{"compound": "monoclinic KCu4AsS4", "space_group": "P2_1", "system": "sulfur-site vacancy, 2a position (0.34, 0.44, 0.95), optimal growth conditions for forming this defect", "method": "r2SCAN with HSE06 band edges", "remark": "further charges may be stable", "energy of defect formation with the Fermi level at the gap centre [eV]": 1.30}
{"compound": "orthorhombic K2LiAlP2", "space_group": "Ibam", "system": "magnesium substitutional on lithium, defect formation energy minimized over growth conditions", "method": "r2SCAN with HSE06 band edges", "remark": "further charges may be stable", "energy of defect formation with the Fermi level at the gap centre [eV]": 0.11}
{"compound": "alpha-PbO", "system": "lithium at an interstitial site, defect formation energy minimized over growth conditions", "method": "r2SCAN+rVV10 with HSE06 band edges", "energy of defect formation with the Fermi level at the gap centre [eV]": 1.05}
{"compound": "La3Ga5SnO14", "space_group": "P321", "system": "Ga on Sn's site, in the growth that favours it most", "method": "r2SCAN with HSE06 band edges", "remark": "By its imaginary polar vibration the perfect crystal would distort at 0 K, and these numbers are for the undistorted form", "energy of defect formation with the Fermi level at the gap centre [eV]": 0.24}
{"compound": "schafarzikite-type MgSb2O4", "system": "tin substitutional on antimony, defect formation energy minimized over growth conditions", "method": "r2SCAN with HSE06 band edges", "remark": "further charges may be stable", "energy of defect formation with the Fermi level at the gap centre [eV]": 1.28}
{"compound": "orthorhombic Y3AlO6", "space_group": "Cmc2_1", "system": "oxygen-site vacancy, 8b (0.16 0.02 0.27), allowed μi giving the lowest defect E_form", "method": "r2SCAN with HSE06 band edges", "energy of defect formation with the Fermi level at the gap centre [eV]": -0.18}
{"compound": "tetragonal Cu2BeSnS4", "space_group": "I-42m", "system": "samarium substitutional on copper, defect formation energy minimized over growth conditions", "method": "r2SCAN with HSE06 band edges", "remark": "further charges may be stable", "energy of defect formation with the Fermi level at the gap centre [eV]": 2.93}
{"compound": "trigonal SrZn2Sb2", "space_group": "P-3m1", "system": "antimony-site vacancy, defect formation energy minimized over growth conditions", "method": "r2SCAN+rVV10 with HSE06 band edges", "remark": "further charges may be stable", "energy of defect formation with the Fermi level at the gap centre [eV]": 2.08}
{"compound": "monoclinic AgAuO2", "space_group": "P2_1/c", "system": "gold-on-silver antisite defect, μi fixed by the host's decomposition phases", "method": "r2SCAN with HSE06 band edges", "remark": "further charges may be stable", "energy of defect formation with the Fermi level at the gap centre [eV]": 0.46}
{"compound": "monoclinic Cu2HgSnSe3S", "space_group": "Cm", "system": "nitrogen substitutional on sulfur, defect formation energy minimized over growth conditions", "method": "r2SCAN with HSE06 band edges", "energy of defect formation with the Fermi level at the gap centre [eV]": 3.07}
{"compound": "tetragonal Ag2CdSnS4", "space_group": "I-42m", "system": "cadmium-on-silver antisite defect, defect formation energy minimized over growth conditions", "method": "r2SCAN+rVV10 with HSE06 band edges", "remark": "further charges may be stable", "energy of defect formation with the Fermi level at the gap centre [eV]": 0.13}
{"compound": "RbZn2(BO3)Cl2", "space_group": "R32", "system": "Zn vacancy, in the growth that favours it most", "method": "r2SCAN with HSE06 band edges", "energy of defect formation with the Fermi level at the gap centre [eV]": 2.71}
{"compound": "tetragonal TbBi2O4Br", "space_group": "P4/mmm", "system": "bromine-site vacancy, defect formation energy minimized over growth conditions", "method": "r2SCAN with HSE06 band edges", "energy of defect formation with the Fermi level at the gap centre [eV]": -0.54}
{"compound": "orthorhombic ZnSb", "space_group": "Pbca", "system": "selenium substitutional on antimony, defect formation energy minimized over growth conditions", "method": "r2SCAN with HSE06 band edges", "energy of defect formation with the Fermi level at the gap centre [eV]": 1.44}
{"compound": "brannerite CdV2O6", "system": "oxygen self-interstitial, defect formation energy minimized over growth conditions", "method": "r2SCAN with HSE06 band edges", "energy of defect formation with the Fermi level at the gap centre [eV]": 2.49}
{"compound": "monoclinic Bi3InMo2O12", "space_group": "C2/c", "system": "bismuth-site vacancy, site 4e, (x, y, z) = (0, 0.16, 0.25), μ limit with the lowest defect E_form", "method": "r2SCAN with HSE06 band edges", "energy of defect formation with the Fermi level at the gap centre [eV]": 2.70}